Calculated properties

## Zr6GeBi2 (P-62m)
PET-OMat-S (machine-learned potential) results
bulk elastic modulus: 100 GPa

## germanium(II) sulfide (P21/m), free holes
r²SCAN+SOC results
remark: The undoped crystal's own electrons and holes change the coefficient by 10 μV/K or more up to 10¹⁹ per cm³ at 600 K and up to 10¹⁹ at 900 K, and the second set's often at heavier doping and lower temperature too. Those values hang on the gap, and on giving electrons and holes the same relaxation time. r2SCAN usually makes a gap too narrow. HSE06 gives these bands a gap of 0.47 eV
S (900 K, doping 1e+18 cm⁻³): 16 uV/K
S (900 K, doping 1e+19 cm⁻³): 161 uV/K
S (900 K, doping 1e+20 cm⁻³): 204 uV/K
S (900 K, doping 1e+21 cm⁻³): 132 uV/K